Simulation summary

formula; space group; system; functional; remark; result
ZnBeS2; Pmc21; holes; r2SCAN+SOC; -; "thermopower S with 1e+18 carriers/cm³ at 600 K 589 μV/K; thermopower S with 1e+19 carriers/cm³ at 600 K 392 μV/K; thermopower S with 1e+20 carriers/cm³ at 600 K 209 μV/K; thermopower S with 1e+21 carriers/cm³ at 600 K 98 μV/K"
Na14Cd2O9; P-3; electrons; r2SCAN+SOC; -; "thermopower S with 1e+18 carriers/cm³ at 600 K -450 μV/K; thermopower S with 1e+19 carriers/cm³ at 600 K -257 μV/K; thermopower S with 1e+20 carriers/cm³ at 600 K -97 μV/K"
NbCl4; C2/m, No. 12; holes; r2SCAN+SOC; "The undoped crystal's own electrons and holes change the coefficient by 10 μV/K or more up to 10¹⁹ per cm³ at 900 K, and the second set's often at heavier doping and lower temperature too. Those values, of which some even have their sign reversed, hang on the gap, and on giving electrons and holes the same relaxation time. r2SCAN usually makes a gap too narrow. HSE06 gives these bands a gap of 2.02 eV; The holes are so heavy that they may hop rather than move in bands, which the calculation assumes"; "thermopower S with 1e+18 carriers/cm³ at 600 K 777 μV/K; thermopower S with 1e+19 carriers/cm³ at 600 K 583 μV/K; thermopower S with 1e+20 carriers/cm³ at 600 K 384 μV/K; thermopower S with 1e+21 carriers/cm³ at 600 K 175 μV/K"
SnSe2; R-3m, No. 166; free carriers (electrons); r2SCAN+SOC; The undoped crystal's own electrons and holes change the coefficient by 10 μV/K or more up to 10¹⁸ per cm³ at 600 K and up to 10¹⁹ at 900 K, and the second set's often at heavier doping and lower temperature too. Those values hang on the gap, and on giving electrons and holes the same relaxation time. r2SCAN usually makes a gap too narrow. HSE06 gives these bands a gap of 0.95 eV; "thermopower S with 1e+18 carriers/cm³ at 600 K -396 μV/K; thermopower S with 1e+19 carriers/cm³ at 600 K -354 μV/K; thermopower S with 1e+20 carriers/cm³ at 600 K -171 μV/K; thermopower S with 1e+21 carriers/cm³ at 600 K -50 μV/K"
Al2TeS2; I41md, No. 109; free carriers (electrons); r2SCAN+SOC; -; "thermopower S with 1e+18 carriers/cm³ at 600 K -634 μV/K; thermopower S with 1e+19 carriers/cm³ at 600 K -439 μV/K; thermopower S with 1e+20 carriers/cm³ at 600 K -262 μV/K; thermopower S with 1e+21 carriers/cm³ at 600 K -112 μV/K"
Li2BaMg2Ge2; R-3m, No. 166; holes; r2SCAN+SOC; The undoped crystal's own electrons and holes change the coefficient by 10 μV/K or more up to 10²⁰ per cm³ at 300 K, up to 10²⁰ at 600 K and up to 10²⁰ at 900 K, and the second set's often at heavier doping and lower temperature too. Those values, of which some even have their sign reversed, hang on the overlap, and on giving electrons and holes the same relaxation time. r2SCAN can close a real gap. HSE06 gives these bands no gap; "thermopower S with 1e+18 carriers/cm³ at 600 K -36 μV/K; thermopower S with 1e+19 carriers/cm³ at 600 K -32 μV/K; thermopower S with 1e+20 carriers/cm³ at 600 K 11 μV/K; thermopower S with 1e+21 carriers/cm³ at 600 K 51 μV/K"
Bi2Te3-type In2Te3; R-3m; electrons; HSE06+SOC; -; "thermopower S with 1e+18 carriers/cm³ at 600 K 10 μV/K; thermopower S with 1e+19 carriers/cm³ at 600 K 10 μV/K; thermopower S with 1e+20 carriers/cm³ at 600 K 9 μV/K; thermopower S with 1e+21 carriers/cm³ at 600 K -10 μV/K"
Ba3Co(CN)3; P63/m, No. 176; holes; HSE06+SOC; -; "thermopower S with 1e+18 carriers/cm³ at 600 K 734 μV/K; thermopower S with 1e+19 carriers/cm³ at 600 K 535 μV/K; thermopower S with 1e+20 carriers/cm³ at 600 K 337 μV/K; thermopower S with 1e+21 carriers/cm³ at 600 K 136 μV/K"
GaGeS; R-3m, No. 166; holes; r2SCAN+SOC; The undoped crystal's own electrons and holes change the coefficient by 10 μV/K or more up to 10¹⁸ per cm³ at 600 K and up to 10¹⁹ at 900 K, and the second set's often at heavier doping and lower temperature too. Those values, of which some even have their sign reversed, hang on the gap, and on giving electrons and holes the same relaxation time. r2SCAN usually makes a gap too narrow. HSE06 gives these bands a gap of 0.67 eV; "thermopower S with 1e+18 carriers/cm³ at 600 K 201 μV/K; thermopower S with 1e+19 carriers/cm³ at 600 K 286 μV/K; thermopower S with 1e+20 carriers/cm³ at 600 K 131 μV/K"
Ag2ZnSiTe4; I-4, No. 82; holes; r2SCAN+SOC; The undoped crystal's own electrons and holes change the coefficient by 10 μV/K or more up to 10¹⁸ per cm³ at 900 K, and the second set's often at heavier doping and lower temperature too. Those values hang on the gap, and on giving electrons and holes the same relaxation time. r2SCAN usually makes a gap too narrow. HSE06 gives these bands a gap of 1.38 eV; "thermopower S with 1e+18 carriers/cm³ at 600 K 541 μV/K; thermopower S with 1e+19 carriers/cm³ at 600 K 348 μV/K; thermopower S with 1e+20 carriers/cm³ at 600 K 184 μV/K; thermopower S with 1e+21 carriers/cm³ at 600 K 74 μV/K"
SrSm2Al2O7; I4/mmm; holes; r2SCAN+SOC; -; "thermopower S with 1e+18 carriers/cm³ at 600 K 736 μV/K; thermopower S with 1e+19 carriers/cm³ at 600 K 538 μV/K; thermopower S with 1e+20 carriers/cm³ at 600 K 342 μV/K; thermopower S with 1e+21 carriers/cm³ at 600 K 171 μV/K"
Ag2S3; Fdd2, No. 43; free carriers (electrons); HSE06+SOC; -; "thermopower S with 1e+18 carriers/cm³ at 600 K -646 μV/K; thermopower S with 1e+19 carriers/cm³ at 600 K -448 μV/K; thermopower S with 1e+20 carriers/cm³ at 600 K -260 μV/K; thermopower S with 1e+21 carriers/cm³ at 600 K -110 μV/K"
scheelite-type SrMoO4; I41/a, No. 88; free carriers (electrons); r2SCAN+SOC; -; "thermopower S with 1e+18 carriers/cm³ at 600 K -728 μV/K; thermopower S with 1e+19 carriers/cm³ at 600 K -530 μV/K; thermopower S with 1e+20 carriers/cm³ at 600 K -334 μV/K; thermopower S with 1e+21 carriers/cm³ at 600 K -156 μV/K"
Ba3Sc2TeO9; P63mc, No. 186; holes; r2SCAN+SOC; -; "thermopower S with 1e+18 carriers/cm³ at 600 K 769 μV/K; thermopower S with 1e+19 carriers/cm³ at 600 K 571 μV/K; thermopower S with 1e+20 carriers/cm³ at 600 K 376 μV/K; thermopower S with 1e+21 carriers/cm³ at 600 K 203 μV/K"
Al4CO4; Cmc21; holes; r2SCAN+SOC; The holes are so heavy that they may hop rather than move in bands, which the calculation assumes; "thermopower S with 1e+18 carriers/cm³ at 600 K 856 μV/K; thermopower S with 1e+19 carriers/cm³ at 600 K 658 μV/K; thermopower S with 1e+20 carriers/cm³ at 600 K 460 μV/K; thermopower S with 1e+21 carriers/cm³ at 600 K 260 μV/K"
Hf3Pd4As4; Pm, No. 6; free carriers (electrons); r2SCAN+SOC; The undoped crystal's own electrons and holes change the coefficient by 10 μV/K or more up to 10²⁰ per cm³ at 300 K, up to 10²¹ at 600 K and up to 10²¹ at 900 K, and the second set's often at heavier doping and lower temperature too. Those values, of which some even have their sign reversed, hang on the overlap, and on giving electrons and holes the same relaxation time. r2SCAN can close a real gap. HSE06 gives these bands no gap; "thermopower S with 1e+18 carriers/cm³ at 600 K 0 μV/K; thermopower S with 1e+19 carriers/cm³ at 600 K -1 μV/K; thermopower S with 1e+20 carriers/cm³ at 600 K -11 μV/K; thermopower S with 1e+21 carriers/cm³ at 600 K -40 μV/K"
BaHfS3; Pnma, No. 62; holes; r2SCAN+SOC; -; "thermopower S with 1e+18 carriers/cm³ at 600 K 749 μV/K; thermopower S with 1e+19 carriers/cm³ at 600 K 551 μV/K; thermopower S with 1e+20 carriers/cm³ at 600 K 358 μV/K; thermopower S with 1e+21 carriers/cm³ at 600 K 179 μV/K"
BiGaO3; Pcca, No. 54; holes; r2SCAN+SOC; -; "thermopower S with 1e+18 carriers/cm³ at 600 K 725 μV/K; thermopower S with 1e+19 carriers/cm³ at 600 K 527 μV/K; thermopower S with 1e+20 carriers/cm³ at 600 K 332 μV/K; thermopower S with 1e+21 carriers/cm³ at 600 K 154 μV/K"
RbMo3Se3; P63/m, No. 176; free carriers (electrons); HSE06+SOC; -; "thermopower S with 1e+18 carriers/cm³ at 600 K -3 μV/K; thermopower S with 1e+19 carriers/cm³ at 600 K -4 μV/K; thermopower S with 1e+20 carriers/cm³ at 600 K -6 μV/K; thermopower S with 1e+21 carriers/cm³ at 600 K -35 μV/K"
SrGaSn; P63/mmc; holes; r2SCAN+SOC; The undoped crystal's own electrons and holes change the coefficient by 10 μV/K or more up to 10²¹ per cm³ at 300 K, up to 10²¹ at 600 K and up to 10²¹ at 900 K, and the second set's often at heavier doping and lower temperature too. Those values, of which some even have their sign reversed, hang on the overlap, and on giving electrons and holes the same relaxation time. r2SCAN can close a real gap. HSE06 gives these bands no gap; "thermopower S with 1e+18 carriers/cm³ at 600 K -24 μV/K; thermopower S with 1e+19 carriers/cm³ at 600 K -24 μV/K; thermopower S with 1e+20 carriers/cm³ at 600 K -23 μV/K; thermopower S with 1e+21 carriers/cm³ at 600 K -4 μV/K"
Ge3Si2O(PO4)6; P-31c; holes; HSE06; The holes are so heavy that they may hop rather than move in bands, which the calculation assumes; "thermopower S with 1e+18 carriers/cm³ at 600 K 782 μV/K; thermopower S with 1e+19 carriers/cm³ at 600 K 584 μV/K; thermopower S with 1e+20 carriers/cm³ at 600 K 385 μV/K; thermopower S with 1e+21 carriers/cm³ at 600 K 186 μV/K"
Ag2MgP2S6; C2/c; electrons; r2SCAN+SOC; -; "thermopower S with 1e+18 carriers/cm³ at 600 K -564 μV/K; thermopower S with 1e+19 carriers/cm³ at 600 K -367 μV/K; thermopower S with 1e+20 carriers/cm³ at 600 K -179 μV/K; thermopower S with 1e+21 carriers/cm³ at 600 K -58 μV/K"
Na2CO3; C2/m; holes; HSE06+SOC; -; "thermopower S with 1e+18 carriers/cm³ at 600 K 772 μV/K; thermopower S with 1e+19 carriers/cm³ at 600 K 574 μV/K; thermopower S with 1e+20 carriers/cm³ at 600 K 376 μV/K; thermopower S with 1e+21 carriers/cm³ at 600 K 185 μV/K"
Ge2P2S6; Pc, No. 7; free carriers (electrons); r2SCAN+SOC; -; "thermopower S with 1e+18 carriers/cm³ at 600 K -621 μV/K; thermopower S with 1e+19 carriers/cm³ at 600 K -423 μV/K; thermopower S with 1e+20 carriers/cm³ at 600 K -230 μV/K; thermopower S with 1e+21 carriers/cm³ at 600 K -70 μV/K"